## bismuth gallium oxide Bi₂Ga₄O₉ (Pbam)
DFT (r2SCAN) results
enthalpy of formation: -1.84 eV/atom

## intermetallic Cu₄AgAu (F4̄3m)
DFT (r2SCAN) results
unscreened Drude plasma energy: 6.78 eV
−ε_1/ε_2 at 633 nm: 0.57
solar energy absorption of an opaque layer: 26 %
visible light transmittance of a 10 nm film: 26 %
mean imaginary part of the interband dielectric function from 800 to 2500 nm: 39

## Ca₃P₃N₇ (P2/c)
DFT (r2SCAN) results
elastic constant C46: -16.4 GPa

## pseudobrookite TiSc₂O₅, element: O
harmonic phonons in HSE06 (as a correction to r2SCAN's) results
HSE06 frequency of the softest zone-centre optic mode (negative when imaginary): 103 cm-1
maximum HSE06 phonon frequency at Γ (no NAC): 794 cm-1
lowest phonon frequency at cell-doubling wavevectors (HSE06, negative if imaginary): 68 cm-1
HSE06 imaginary soft-mode frequency (most negative value, 0 if none): 0 cm-1
HSE06 maximum phonon frequency ω_max: 869 cm-1
average vibrational frequency calculated with the HSE06 hybrid functional: 388 cm-1